## BaAg2Ga (R-3m)
PBEsol results
resistivity times mean free path, ρλ (in the basal plane): 11.30 10⁻¹⁶ Ω m²
resistivity times mean free path, ρλ (along c): 49.12 10⁻¹⁶ Ω m²
Poisson's ratio (Hill average): 0.322
longitudinal speed of sound in a polycrystal: 3.203 km/s
transverse speed of sound in a polycrystal: 1.642 km/s
elastic Debye temperature: 185.8 K

## columbium, uniaxial [001] strain of -1.5%
r2SCAN results
resistivity times mean free path, ρλ (in the basal plane): 3.994 10⁻¹⁶ Ω m²
resistivity times mean free path, ρλ (along c): 3.903 10⁻¹⁶ Ω m²
energy relative to the unstrained cell: 2.109 meV/atom
uniaxial stress, positive in tension: -2.222 GPa

## NbPt2 (I4/mmm)
GAM results
resistivity times mean free path, ρλ (in the basal plane): 13.42 10⁻¹⁶ Ω m²
resistivity times mean free path, ρλ (along c): 12.42 10⁻¹⁶ Ω m²

## AlRh3 (I4/mmm), at the lattice parameters of Ag3Al
PBEsol results
resistivity times mean free path, ρλ (in the basal plane): 15.70 10⁻¹⁶ Ω m²
resistivity times mean free path, ρλ (along c): 19.21 10⁻¹⁶ Ω m²

## NiRu2 (I4/mmm)
r2SCAN results
resistivity times mean free path, ρλ (in the basal plane): 4.238 10⁻¹⁶ Ω m²
resistivity times mean free path, ρλ (along c): 8.026 10⁻¹⁶ Ω m²

## S2ScZn (R-3m)
r2SCAN results
resistivity times mean free path, ρλ (in the basal plane): 20.91 10⁻¹⁶ Ω m²
resistivity times mean free path, ρλ (along c): 15.45 10⁻¹⁶ Ω m²